Computed values

TiB (Pnma) by PBEsol+DMFT -> γ 2.672 mJ/(mol K²); vs experiment: Sommerfeld coefficient 2.96 mJ/(mol K²)
Zr3Mn2Zn (P4/mmm) by PBEsol+DMFT -> γ 22.098 mJ/(mol K²)
Ti2CoNi2Si4(11-20) surface (P3m1, trigonal), 5.8 Å film by PBEsol+DMFT -> γ 10.008 mJ/(mol K²)
Ce5PuP6 (C2/m, monoclinic) by r2SCAN -> distance to the convex hull 4 meV per atom, E_coh per atom 5.34 eV/atom, density of states at the Fermi energy 1.07 per eV per atom, band-structure Sommerfeld coefficient γ_band 30.4 mJ/(mol K²), theoretical density 6.09 g/cc, formation enthalpy with spin-orbit coupling -1.717 eV/atom